DFT results

| Formula | Space group | Method | Mean first-shell distance ⟨R⟩ for the Sb site [Å] |
|---|---|---|---|
| monoclinic In2BNSb2 | Cm | DFT (r2SCAN) | 2.405 |